{"compound": "Sr2MgSb2", "space_group": "Cmc21", "method": "DFT-r2SCAN", "total spin moment [μB per formula unit]": 0.00}